Computed values

Ca$_{5}$Pd$_{2}$Au$_{2}$ (Cmce, orthorhombic) by r2SCAN meta-GGA => calcium 3d density of states at the Fermi energy per eV per calcium atom 0.45, palladium 4d density of states at the Fermi energy per eV per palladium atom 0.098, gold 5d density of states at the Fermi energy per eV per gold atom 0.028
Hf$_{2}$WMn$_{3}$ (R$\bar{3}$m, rhombohedral) by r2SCAN meta-GGA => reflectance at a wavelength of 450 nm 58 %, reflectance at a wavelength of 550 nm 57 %, reflectance at a wavelength of 633 nm 57 %, reflectance at a wavelength of 650 nm 57 %